## Cs2RbAg2F7 (I4/mmm, tetragonal)
r2SCAN results
fraction of daylight transmitted by a 10-nm-thick film: 97 %
bandwidth of hyperbolic dispersion: 0.37 eV
average interband contribution to Im(ε) in the 800–2500 nm range: 6.4

## Y2ScS3 (P-3m1)
r2SCAN results
fraction of daylight transmitted by a 10-nm-thick film: 78 %
bandwidth of hyperbolic dispersion: 0.00 eV
average interband contribution to Im(ε) in the 800–2500 nm range: 4.1